First-principles data

[r2SCAN+rVV10] amorphous La₀.₅₄Y₀.₂₄Al₀.₂₂O₁.₅ (remark: a learned potential made the glass): harmonic vibrational heat capacity per unit mass at 100 K = 0.184 J g⁻¹ K⁻¹, harmonic vibrational heat capacity per unit mass at 150 K = 0.266 J g⁻¹ K⁻¹, harmonic vibrational heat capacity per unit mass at 200 K = 0.325 J g⁻¹ K⁻¹, harmonic vibrational heat capacity per unit mass at 250 K = 0.366 J g⁻¹ K⁻¹, harmonic vibrational heat capacity per unit mass at room temperature = 0.395 J g⁻¹ K⁻¹, harmonic vibrational heat capacity per unit mass at 400 K = 0.432 J g⁻¹ K⁻¹
[r2SCAN+rVV10] amorphous Ge₂₀Si₃₁Te₄₉ (remark: a learned potential made the glass): harmonic vibrational heat capacity per unit mass at 500 K = 0.282 J g⁻¹ K⁻¹, harmonic vibrational heat capacity per unit mass at 600 K = 0.284 J g⁻¹ K⁻¹